Computed values

Formula; Symmetry; Case; Theory; Result
PdNi2; Fd-3m, #227; -; r2SCAN; V/N 12 Å3/atom
ZnAuTa2; Cmm2, #35; -; r2SCAN; "DOS within ~0.2 eV of E_F 0.566 states/eV per atom; Fermi-surface average of v_F 5.017 10⁵ m/s; free-carrier plasma energy averaged over all directions 5.414 eV; orientationally averaged ρλ figure of merit 10.64 10⁻¹⁶ Ω m²"
KZn2(BO3)Cl2; R32; N on O's site; r2SCAN with HSE06 band edges; "no. of unpaired electrons for defect charge 0 1; no. of unpaired electrons for defect charge -1 0.00"
PbHgCaSr; F-43m, #216; -; r2SCAN; "shortest Ca–Hg bond length 3.42 Å; shortest Sr–Hg bond length 3.42 Å; shortest Sr–Pb bond length 3.42 Å"